DFT results

At the r2SCAN level, orthorhombic AlHf3C (#63) shows a total magnetic moment per atom of 0.00 Bohr magnetons per atom. According to r2SCAN, orthorhombic Au5PdMg6 (#71) has a density of electronic states at εF of 0.28 per eV per atom. According to r2SCAN, Na2Li2PaSe4 (C2/m) has an E above hull of 58 meV atom⁻¹, an atomisation energy per atom of 3.91 eV per atom, a crystal density of 4.55 g/cc and a formation energy per atom including spin-orbit coupling of -1.490 eV per atom. According to MACE-MPA-0 (machine-learned potential), hexagonal AlTi2N (#194) (-0.75% biaxial strain in the (11-20) plane) has an atomic volume of 13.0 Å3/atom.